Calculated properties

With DFT (PBE), we obtain for PdK2P2 in Cmcm a density of 2.90 g/cm³, a ΔE vs. competing phases of -108 meV atom⁻¹ and an atomisation energy per atom of 3.03 eV/atom. In the lab, PdK2P2 (Cmcm) shows a density of 3.142 g/cm³ (K2PdAs2 type, X-ray).
Calculations on CuAgLu2Se4 in Pmn21 with hybrid DFT (HSE06) yield a theoretical band gap of 2.48 eV.